Calculated properties

Calculations on monoclinic lithium boronitride with r2SCAN meta-GGA yield an elastic constant (C46) of 12.2 GPa. With r2SCAN+rVV10, we obtain for HgGaSBr (P3m1) an electron mass (in the ab plane) of 0.23 m_e and an electron mass (along c) of 0.28 m_e.